Calculated properties

[r²SCAN] CoNi6Cu (space group P4/mmm, No. 123): bulk modulus = 212 GPa
[GGA-PBEsol] PtNiCu2 (space group I4/mmm): bulk modulus = 213 GPa
[r²SCAN] CaMnFeSi2 (space group I-4m2, No. 119): bulk modulus = 85 GPa
[r²SCAN] YCoSn (space group Pnma, No. 62): bulk modulus = 78 GPa
[r²SCAN] Ruddlesden-Popper Sr2TiO4 (space group I4/mmm): bulk modulus = 139 GPa
[r²SCAN] NaCu3Al9 (space group C2/m, No. 12): bulk modulus = 91 GPa
[r²SCAN] Pd4AuSn (space group C2/m, No. 12): bulk modulus = 166 GPa
[r²SCAN] Ba5CaMg4 (space group P4/mmm, No. 123): bulk modulus = 15 GPa